First-principles data

crystal & space group & method & result \\
\hline
orthorhombic NbIrGe & Pnma & r2SCAN & V_zz(Nb) -5.40 ×10²¹ V/m²; Nb-site field-gradient asymmetry parameter 0.42; magnitude of C_Q(Nb) 41.8 MHz; highest nuclear quadrupole resonance frequency of niobium 6.87 MHz; V_zz(Ge) 1.46 ×10²¹ V/m²; Ge-site field-gradient asymmetry parameter 0.87 \\
tetragonal Sc2Rh5ZnB2 & P4/mbm & r2SCAN & V_zz(Sc) -2.02 ×10²¹ V/m²; Sc-site field-gradient asymmetry parameter 0.92; magnitude of C_Q(Sc) 10.7 MHz; highest nuclear quadrupole resonance frequency of scandium 2.09 MHz; V_zz(Zn) 1.92 ×10²¹ V/m²; Zn-site field-gradient asymmetry parameter 0.00 \\
monoclinic SrCuIn & C2/m & r2SCAN & V_zz(Sr) -2.47 ×10²¹ V/m²; Sr-site field-gradient asymmetry parameter 0.38; magnitude of C_Q(Sr) 18.2 MHz; highest nuclear quadrupole resonance frequency of strontium 3.00 MHz; V_zz(Cu) 6.04 ×10²¹ V/m²; Cu-site field-gradient asymmetry parameter 0.55 \\
tetragonal HoOs2Si2 & I4/mmm & r2SCAN & V_zz(Si) 1.48 ×10²¹ V/m²; Si-site field-gradient asymmetry parameter 0.00 \\
tetragonal ScMn2Ni9 & P4/mmm & r2SCAN & V_zz(Sc) -0.05 ×10²¹ V/m²; Sc-site field-gradient asymmetry parameter 0.00; magnitude of C_Q(Sc) 0.268 MHz; highest nuclear quadrupole resonance frequency of scandium 0.058 MHz; V_zz(Mn) -0.37 ×10²¹ V/m²; Mn-site field-gradient asymmetry parameter 0.00 \\
monoclinic C9H7NO2 & P2_1 & r2SCAN+rVV10 & V_zz(N) -6.57 ×10²¹ V/m²; N-site field-gradient asymmetry parameter 0.15; magnitude of C_Q(N) 3.25 MHz; highest nuclear quadrupole resonance frequency of nitrogen 2.56 MHz \\
orthorhombic ScHf2Ni4Ge2Si2 & Immm & r2SCAN & V_zz(Sc) -0.18 ×10²¹ V/m²; Sc-site field-gradient asymmetry parameter 0.33; magnitude of C_Q(Sc) 0.977 MHz; highest nuclear quadrupole resonance frequency of scandium 0.207 MHz; V_zz(Hf) -11.9 ×10²¹ V/m²; Hf-site field-gradient asymmetry parameter 0.66 \\
monoclinic KPrGeSe4 & P2_1 & r2SCAN+rVV10 & V_zz(K) 0.83 ×10²¹ V/m²; K-site field-gradient asymmetry parameter 0.32; magnitude of C_Q(K) 1.21 MHz; highest nuclear quadrupole resonance frequency of potassium 0.617 MHz; V_zz(Ge) -2.27 ×10²¹ V/m²; Ge-site field-gradient asymmetry parameter 0.66 \\
tetragonal Pd2AgAu3 & P4/mmm & r2SCAN & V_zz(Pd) -0.65 ×10²¹ V/m²; Pd-site field-gradient asymmetry parameter 0.00; magnitude of C_Q(Pd) 10.3 MHz; highest nuclear quadrupole resonance frequency of palladium 3.10 MHz; V_zz(Ag) -2.52 ×10²¹ V/m²; Ag-site field-gradient asymmetry parameter 0.00 \\
orthorhombic CaYPt2Ga4 & Amm2 & r2SCAN & V_zz(Ca) -2.45 ×10²¹ V/m²; Ca-site field-gradient asymmetry parameter 0.98; magnitude of C_Q(Ca) 2.42 MHz; highest nuclear quadrupole resonance frequency of calcium 0.465 MHz; V_zz(Y) 7.06 ×10²¹ V/m²; Y-site field-gradient asymmetry parameter 0.95 \\
I2BrCl & Cmc21 & r2SCAN+rVV10 & V_zz(Br) -41.6 ×10²¹ V/m²; Br-site field-gradient asymmetry parameter 0.59; magnitude of C_Q(Br) 310 MHz; highest nuclear quadrupole resonance frequency of bromine 164 MHz; V_zz(Cl) 33.6 ×10²¹ V/m²; Cl-site field-gradient asymmetry parameter 0.09 \\
brownmillerite-type Ca2Cr2O5 & - & r2SCAN+U & V_zz(Ca) 1.89 ×10²¹ V/m²; Ca-site field-gradient asymmetry parameter 0.78; magnitude of C_Q(Ca) 1.86 MHz; highest nuclear quadrupole resonance frequency of calcium 0.373 MHz \\
tetragonal YTaRu2 & P4/mmm & r2SCAN & V_zz(Ru) 3.10 ×10²¹ V/m²; Ru-site field-gradient asymmetry parameter 0.00; magnitude of C_Q(Ru) 34.5 MHz; highest nuclear quadrupole resonance frequency of ruthenium 10.3 MHz \\
triclinic C6H6BrCdNO3 & P-1 & r2SCAN+rVV10 & V_zz(N) -6.87 ×10²¹ V/m²; N-site field-gradient asymmetry parameter 0.17; magnitude of C_Q(N) 3.40 MHz; highest nuclear quadrupole resonance frequency of nitrogen 2.69 MHz; V_zz(Cd) -4.72 ×10²¹ V/m²; Cd-site field-gradient asymmetry parameter 0.57 \\
orthorhombic Ba2Ir4GaGe4 & Cmcm & r2SCAN & V_zz(Ba) 13.9 ×10²¹ V/m²; Ba-site field-gradient asymmetry parameter 0.29; magnitude of C_Q(Ba) 79.3 MHz; highest nuclear quadrupole resonance frequency of barium 40.2 MHz; V_zz(Ga) -11.0 ×10²¹ V/m²; Ga-site field-gradient asymmetry parameter 0.53 \\
rhombohedral Ga2AlCrO6 & R3 & r2SCAN+U & V_zz(Al) 0.25 ×10²¹ V/m²; Al-site field-gradient asymmetry parameter 0.01; magnitude of C_Q(Al) 0.903 MHz; highest nuclear quadrupole resonance frequency of aluminum 0.271 MHz; V_zz(Cr) 0.152 ×10²¹ V/m²; Cr-site field-gradient asymmetry parameter 0.05 \\
monoclinic Au3InGaSn & P2_1/m & r2SCAN & V_zz(In) 4.77 ×10²¹ V/m²; In-site field-gradient asymmetry parameter 0.78; magnitude of C_Q(In) 89.0 MHz; highest nuclear quadrupole resonance frequency of indium 14.1 MHz; V_zz(Ga) -3.05 ×10²¹ V/m²; Ga-site field-gradient asymmetry parameter 0.68 \\
triclinic C30H38N4O6S2 & P-1 & r2SCAN+rVV10 & V_zz(S) -1.28 ×10²¹ V/m²; S-site field-gradient asymmetry parameter 0.77; magnitude of C_Q(S) 2.15 MHz; highest nuclear quadrupole resonance frequency of sulfur 1.18 MHz \\
Mg2Au6Sn & C2/m & r2SCAN & V_zz(Mg) 0.29 ×10²¹ V/m²; Mg-site field-gradient asymmetry parameter 0.81; magnitude of C_Q(Mg) 1.39 MHz; highest nuclear quadrupole resonance frequency of magnesium 0.380 MHz; V_zz(Sn) 6.76 ×10²¹ V/m²; Sn-site field-gradient asymmetry parameter 0.64 \\
orthorhombic K2PtSe2 & Immm & r2SCAN+rVV10 & V_zz(K) 1.13 ×10²¹ V/m²; K-site field-gradient asymmetry parameter 0.90; magnitude of C_Q(K) 1.65 MHz; highest nuclear quadrupole resonance frequency of potassium 0.932 MHz; V_zz(Se) -23.1 ×10²¹ V/m²; Se-site field-gradient asymmetry parameter 0.43 \\
ScAu2In & P4/mmm & r2SCAN & V_zz(Sc) 0.27 ×10²¹ V/m²; Sc-site field-gradient asymmetry parameter 0.00; magnitude of C_Q(Sc) 1.43 MHz; highest nuclear quadrupole resonance frequency of scandium 0.306 MHz; V_zz(In) -13.9 ×10²¹ V/m²; In-site field-gradient asymmetry parameter 0.00 \\
C21H13BF2N2S & P-1 & r2SCAN+rVV10 & V_zz(B) -0.25 ×10²¹ V/m²; B-site field-gradient asymmetry parameter 0.87; magnitude of C_Q(B) 0.249 MHz; highest nuclear quadrupole resonance frequency of boron 0.139 MHz; V_zz(S) 18.7 ×10²¹ V/m²; S-site field-gradient asymmetry parameter 0.99 \\
triclinic Au10Ga2Bi & P-1 & r2SCAN & V_zz(Bi) -22.4 ×10²¹ V/m²; Bi-site field-gradient asymmetry parameter 0.59; magnitude of C_Q(Bi) 228 MHz; highest nuclear quadrupole resonance frequency of bismuth 36.9 MHz \\
trigonal KNiCoCl6 & P312 & r2SCAN+U+rVV10 & V_zz(K) -1.75 ×10²¹ V/m²; K-site field-gradient asymmetry parameter 0.00; magnitude of C_Q(K) 2.56 MHz; highest nuclear quadrupole resonance frequency of potassium 1.28 MHz; V_zz(Ni) 0.46 ×10²¹ V/m²; Ni-site field-gradient asymmetry parameter 0.00 \\
rhombohedral Zr6CON2 & R3 & r2SCAN & V_zz(C) -0.06 ×10²¹ V/m²; C-site field-gradient asymmetry parameter 0.00; V_zz(O) -1.22 ×10²¹ V/m²; O-site field-gradient asymmetry parameter 0.00; magnitude of C_Q(O) 0.754 MHz; highest nuclear quadrupole resonance frequency of oxygen 0.226 MHz \\
tetragonal Zr2Ru5GeSi2 & P4/mbm & r2SCAN & V_zz(Zr) 6.09 ×10²¹ V/m²; Zr-site field-gradient asymmetry parameter 0.71; magnitude of C_Q(Zr) 25.9 MHz; highest nuclear quadrupole resonance frequency of zirconium 7.20 MHz; V_zz(Ge) 7.16 ×10²¹ V/m²; Ge-site field-gradient asymmetry parameter 0.00 \\
orthorhombic HoCuO3 & Pbcm & r2SCAN & V_zz(Cu) -9.27 ×10²¹ V/m²; Cu-site field-gradient asymmetry parameter 0.05; magnitude of C_Q(Cu) 49.3 MHz; highest nuclear quadrupole resonance frequency of copper 24.7 MHz \\
tetragonal Mg5Au4Al4 & I4/m & r2SCAN & V_zz(Al) 1.64 ×10²¹ V/m²; Al-site field-gradient asymmetry parameter 0.24; magnitude of C_Q(Al) 5.83 MHz; highest nuclear quadrupole resonance frequency of aluminum 1.73 MHz \\
tetragonal LiAg2VS4 & I-42m & r2SCAN & V_zz(V) 1.46 ×10²¹ V/m²; V-site field-gradient asymmetry parameter 0.00; magnitude of C_Q(V) 1.83 MHz; highest nuclear quadrupole resonance frequency of vanadium 0.392 MHz; V_zz(S) -3.03 ×10²¹ V/m²; S-site field-gradient asymmetry parameter 0.04 \\
monoclinic Rb3AlF6 & C2/m & r2SCAN & V_zz(Al) -0.033 ×10²¹ V/m²; Al-site field-gradient asymmetry parameter 0.20; magnitude of C_Q(Al) 0.115 MHz; highest nuclear quadrupole resonance frequency of aluminum 0.034 MHz \\
tetragonal La5ZnIn4 & P4/mmm & r2SCAN & V_zz(Zn) 2.44 ×10²¹ V/m²; Zn-site field-gradient asymmetry parameter 0.00; magnitude of C_Q(Zn) 7.19 MHz; highest nuclear quadrupole resonance frequency of zinc 2.16 MHz \\
LaMgZn2Al & I-4m2 & r2SCAN & V_zz(La) 7.26 ×10²¹ V/m²; La-site field-gradient asymmetry parameter 0.00; magnitude of C_Q(La) 36.1 MHz; highest nuclear quadrupole resonance frequency of lanthanum 7.75 MHz; V_zz(Mg) -0.85 ×10²¹ V/m²; Mg-site field-gradient asymmetry parameter 0.00 \\